crystal; symmetry; case; functional; remark; result
Al2SrGe2O8; P-3; hole-type charge carriers; HSE06+SOC; The holes are so heavy that they may hop rather than move in bands, which the calculation assumes; "S (600 K, doping 1e+18 cm⁻³) 812 μV K⁻¹; S (600 K, doping 1e+19 cm⁻³) 614 μV K⁻¹; S (600 K, doping 1e+20 cm⁻³) 415 μV K⁻¹; S (600 K, doping 1e+21 cm⁻³) 216 μV K⁻¹"
intermetallic Ti9NbZn2; P4/mmm; -; r2SCAN; -; "bare plasma frequency ωpl 1.93 eV; rms Fermi velocity ⟨v_F²⟩^(1/2) 1.44 ×10⁵ m/s; bulk resistivity × electron mean free path 21.0 ×10⁻¹⁶ Ω m²; lowest Drude plasma frequency 1.47 eV; highest plasma frequency ωp in any direction 2.12 eV; ρ × λ (best axis) 17.8 ×10⁻¹⁶ Ω m²"
Al2Ir2NiCrV2; P-4m2; -; r2SCAN+SOC; -; magnetic polarization J (spin only) 0.11 T
Th3As2N2; C2/m; -; derived from the RPA on the volume (on r2SCAN's orbitals); -; volumetric thorium density ρ_Th (RPA) 7.33 g/cc
Na3Bi2CrSe6; C2/m; -; r2SCAN+SOC; -; "magnetocrystalline anisotropy energy per unit volume 0.0047 MJ/m³; E_MCA 0.0085 meV per magnetic atom; magnetic polarization J (spin only) 0.12 T"
amorphous Sn47In23Ga20Zn10 oxide; -; -; r2SCAN; a learned potential made the glass; low-frequency dielectric constant 13.099
BiY6As2Te3; C2/m; -; r2SCAN+rVV10; -; DOS-weighted average of E − EF over occupied Te 5p states -4.16 eV
LaRh2CoB; P2/m; Fe substituting for Co, 1 in 6; PET-OMat-S (machine-learned potential); -; ΔE_sub 0.51 eV
CaIn2As2; R-3m; holes; HSE06+SOC; -; "S (300 K, doping 1e+18 cm⁻³) 312 μV K⁻¹; S (300 K, doping 1e+19 cm⁻³) 137 μV K⁻¹; S (300 K, doping 1e+20 cm⁻³) 39 μV K⁻¹"
C3H10ClNO3; P2_12_12_1; -; r2SCAN+rVV10; -; "electron mass parallel to the c-axis 4.3 m₀; electron effective mass along the b axis 10 m₀; electron effective mass along a 17 m₀"
PdPt3; Cmmm; -; r2SCAN; -; "partial DOS of Pd 4d states at EF per eV and Pd atom 1.64; partial DOS of Pt 5d states at EF per eV and Pt atom 1.64"
intermetallic Tm4Mn4Sn7; I4/mmm; -; r2SCAN; -; ρλ along the worst axis 73.1 ×10⁻¹⁶ Ω m²